Calculated properties

monoclinic InTaO4(010)/orthorhombic AlInN2(010) [wurtzite (10-10)] junction by r²SCAN+rVV10 → ideal work of separation 2.44 J m-2, closest atomic contact across the interface 2.12 Å, interfacial dipole energy 0.10 eV
Co4Hf2ScSi4 (space group Immm) by r2SCAN → C11 290 GPa, C12 125 GPa, C13 98.3 GPa, C22 322 GPa, C23 81.7 GPa, C33 367 GPa